compound, symmetry, case, method, remark, highest zone-center phonon [cm-1]
antiperovskite Co3CuN, -, -, r²SCAN, without LO-TO splitting, 672
orthorhombic ordered Si0.5Ge0.125Sn0.375, Amm2, -, HSE06, without LO-TO splitting, 447
tetragonal Al2Co3Si, P4/mmm, -, HSE12, doubtful; without LO-TO splitting, 392
orthorhombic Bi4La3Y, Cmmm, "[100], [001] shear strain component = +4.5%", PBEsol, without LO-TO splitting, 153
HfSi6C2Ge5, R3m, -, PBEsol, without LO-TO splitting, 710
K2PdSe2, Immm, -, r2SCAN+rVV10, without LO-TO splitting, 234
tetragonal Ag8AuLa10Zn, I4/mmm, -, SevenNet-0 (machine-learned potential), without LO-TO splitting, 108
tetragonal Br5ClCs2Si, I4mm, -, HSE06, without LO-TO splitting, 398